Simulation summary

GaSbS3 (space group Pnma) was studied in r2SCAN+rVV10 and r2SCAN, where its frequency of the strongest IR mode equals 113 cm^-1, its IR intensity of the most intense mode equals 943 km/mol, its infrared intensity sum equals 2393 km/mol and its maximum polar-mode LO frequency ωLO equals 411 cm^-1.